At the rev-vdW-DF2 level, Pb$_{2}$SSe in R-3m shows a unit cell volume (hexagonal axes) of 349.2 Å³ and a number of atoms in the cell of 12.